DFT results

At the PBE level, GdBC [P-6m2] shows a unit cell volume (Z = 1) of 32.67 Å³ and a volume per atom of 10.89 Å³.
At the r2SCAN level, MgCr3HfN5 [P-1] shows a unit cell volume (Z = 2) of 193.8 Å³.